Calculated properties

Within r2SCAN, against HSE06's band edges, interstitial Al in Ca6Sn2O (Fm-3m) is found to have a defect's donor level, below the conduction-band bottom of 0.17 eV, a defect's acceptor level, above the valence-band top of 0.48 eV and a defect's deepest level, from the nearer band edge of 0.17 eV.

A lithium interstitial in wurtz-stannite Ag₂CdSiS₄ was studied in r2SCAN, against HSE06's band edges, where its defect's donor level, below the conduction-band bottom equals 0.09 eV, its defect's acceptor level, above the valence-band top equals 2.11 eV and its defect's deepest level, from the nearer band edge equals 0.09 eV.

Palladium replacing bismuth in alpha-Bi₂Mo₃O₁₂ was studied in r2SCAN, against HSE06's band edges, where its defect's donor level, below the conduction-band bottom equals 2.83 eV, its defect's acceptor level, above the valence-band top equals 1.39 eV and its defect's deepest level, from the nearer band edge equals 1.39 eV.

Rhodium on the scandium site in Sc₃RhO₆ (R3̄, #148) was studied in r2SCAN, against HSE06's band edges, where its defect's donor level, below the conduction-band bottom equals 2.86 eV, its defect's acceptor level, above the valence-band top equals 2.49 eV and its defect's deepest level, from the nearer band edge equals 1.37 eV.

Within r2SCAN, against HSE06's band edges, manganese replacing iron in FeSi₁₆C₁₅ (Cm, #8) is found to have a defect's donor level, below the conduction-band bottom of 1.09 eV, a defect's acceptor level, above the valence-band top of 2.32 eV and a defect's deepest level, from the nearer band edge of 1.35 eV.

Within a hydrogen-like model (on r2SCAN+rVV10's band mass), interstitial Cu in Cu2HgSiTe3S (Cm) (remark: a hydrogen-like estimate) is found to have a defect's donor level, below the conduction-band bottom of 0.01 eV and a defect's deepest level, from the nearer band edge of 0.01 eV.

A silver interstitial in Zn₂HfO₄ (C2/m, #12) was studied in r2SCAN, against HSE06's band edges, where its defect's donor level, below the conduction-band bottom equals 0.37 eV, its defect's acceptor level, above the valence-band top equals 4.18 eV and its defect's deepest level, from the nearer band edge equals 0.96 eV.

Within r2SCAN, against HSE06's band edges, interstitial Fe in ZrSi2O6 (C2/c) is found to have a defect's donor level, below the conduction-band bottom of 1.62 eV, a defect's acceptor level, above the valence-band top of 6.14 eV and a defect's deepest level, from the nearer band edge of 2.80 eV.

Zr on Mo's site in WMoO6 (Amm2) was studied in r2SCAN, against HSE06's band edges, where its defect's donor level, below the conduction-band bottom equals 1.41 eV, its defect's acceptor level, above the valence-band top equals 1.32 eV and its defect's deepest level, from the nearer band edge equals 1.32 eV.

A hydrogen interstitial in Ca₃SnTe₄ (I4/mmm, #139) was studied in r2SCAN+rVV10, against HSE06's band edges, where its defect's donor level, below the conduction-band bottom equals 0.79 eV, its defect's acceptor level, above the valence-band top equals 0.38 eV, its defect's deepest level, from the nearer band edge equals 0.38 eV and its formation energy of interstitial H⁺ at the valence-band top equals 1.60 eV.

Cobalt replacing silicon in wurtzite SiC was studied in r2SCAN, against HSE06's band edges, where its defect's donor level, below the conduction-band bottom equals 1.92 eV, its defect's acceptor level, above the valence-band top equals 1.66 eV and its defect's deepest level, from the nearer band edge equals 1.51 eV.

Within a hydrogen-like model (on r2SCAN's band mass), an aluminum interstitial in In₂SnO₅ (Pnma, #62) (remark: a hydrogen-like estimate) is found to have a defect's donor level, below the conduction-band bottom of 0.01 eV and a defect's deepest level, from the nearer band edge of 0.09 eV.

Interstitial F in double perovskite Ba2ScNbO6 (Fm-3m) was studied in r2SCAN, against HSE06's band edges, where its defect's donor level, below the conduction-band bottom equals 1.93 eV, its defect's acceptor level, above the valence-band top equals 2.29 eV and its defect's deepest level, from the nearer band edge equals 1.93 eV.

Within r2SCAN, against HSE06's band edges, mercury replacing aluminum in GaAl₇N₈ (Cm, #8) is found to have a defect's donor level, below the conduction-band bottom of 4.50 eV, a defect's acceptor level, above the valence-band top of 1.51 eV, a defect's deepest level, from the nearer band edge of 1.51 eV, a peak of the defect's emission of 3.24 eV and a defect's classical barrier to capture of 5.49 eV.

Within r2SCAN, against HSE06's band edges, ruthenium replacing copper in stannite-type Cu₂ZnGeS₄ is found to have a defect's donor level, below the conduction-band bottom of 0.93 eV, a defect's acceptor level, above the valence-band top of 1.49 eV and a defect's deepest level, from the nearer band edge of 0.71 eV.

Within r2SCAN, against HSE06's band edges, yttrium replacing zirconium in Pb₅Zr₄TiO₁₅ (Cm, #8) is found to have a defect's donor level, below the conduction-band bottom of 3.36 eV, a defect's acceptor level, above the valence-band top of 0.64 eV and a defect's deepest level, from the nearer band edge of 0.64 eV.

A calcium interstitial in M-fergusonite LuNbO₄ was studied in r2SCAN, against HSE06's band edges, where its defect's donor level, below the conduction-band bottom equals 0.84 eV and its defect's deepest level, from the nearer band edge equals 1.34 eV.

Interstitial H in Li2Mg2SbAs (I-42d) was studied in r2SCAN+rVV10, against HSE06's band edges, where its defect's donor level, below the conduction-band bottom equals 0.86 eV, its defect's acceptor level, above the valence-band top equals 0.87 eV, its defect's deepest level, from the nearer band edge equals 0.86 eV and its formation energy of interstitial H⁺ at the valence-band top equals 1.07 eV.